Simulation summary

| crystal | symmetry | functional | result |
|---|---|---|---|
| CoGe$_2$Ho | Cmcm, orthorhombic | r2SCAN meta-GGA | ε$_2$^inter(3 eV) 13; ε$_2$^inter(5 eV) 11 |
| TiCoNiSn | F-43m | r2SCAN meta-GGA | ε$_2$^inter(0.5 eV) 43; ε$_2$^inter(0.75 eV) 63; ε$_2$^inter(1 eV) 34; ε$_2$^inter(1.25 eV) 24; ε$_2$^inter(1.5 eV) 20; ε$_2$^inter(2 eV) 13 |
| Al$_4$Ba$_2$Ge$_3$Si | P$\bar{4}$m2, tetragonal | r2SCAN meta-GGA | ε$_2$^inter(0.5 eV) 22; ε$_2$^inter(0.75 eV) 26; ε$_2$^inter(1 eV) 15; ε$_2$^inter(1.25 eV) 15; ε$_2$^inter(1.5 eV) 16; ε$_2$^inter(2 eV) 18 |
| Hf$_2$IrTa | P4/mmm, tetragonal | r2SCAN meta-GGA | ε$_2$^inter(3 eV) 13; ε$_2$^inter(5 eV) 13 |
| Ag$_2$In | I4/mmm, tetragonal | r2SCAN meta-GGA | ε$_2$^inter(0.5 eV) 37; ε$_2$^inter(0.75 eV) 28; ε$_2$^inter(1 eV) 20; ε$_2$^inter(1.25 eV) 19; ε$_2$^inter(1.5 eV) 18; ε$_2$^inter(2 eV) 12 |
| LaNiPtSn$_2$ | P2$_1$/m, monoclinic | r2SCAN meta-GGA | ε$_2$^inter(3 eV) 11; ε$_2$^inter(5 eV) 8.1 |
| AgBaNiP | P4/nmm, tetragonal | r2SCAN meta-GGA | ε$_2$^inter(3 eV) 5.4; ε$_2$^inter(5 eV) 4.8 |
| Ca5Ga2 | Ibam | r2SCAN meta-GGA | ε$_2$^inter(3 eV) 6.6; ε$_2$^inter(5 eV) 3.2 |
| Al$_4$Au$_4$Ca | P4$_2$/nmc, tetragonal | r2SCAN meta-GGA | ε$_2$^inter(0.5 eV) 91; ε$_2$^inter(0.75 eV) 63; ε$_2$^inter(1 eV) 44; ε$_2$^inter(1.25 eV) 35; ε$_2$^inter(1.5 eV) 23; ε$_2$^inter(2 eV) 19 |
| La4Ni2InB6 | R-3m | r2SCAN meta-GGA | ε$_2$^inter(0.5 eV) 45; ε$_2$^inter(0.75 eV) 34; ε$_2$^inter(1 eV) 27; ε$_2$^inter(1.25 eV) 21; ε$_2$^inter(1.5 eV) 20; ε$_2$^inter(2 eV) 24 |
| As$_2$Cu$_2$O$_4$Se$_2$Y | C2/m, monoclinic | r2SCAN meta-GGA | ε$_2$^inter(3 eV) 4.4; ε$_2$^inter(5 eV) 4.8 |
| CaAgAl6 | P4/mmm | r2SCAN meta-GGA | ε$_2$^inter(3 eV) 22; ε$_2$^inter(5 eV) 3.4 |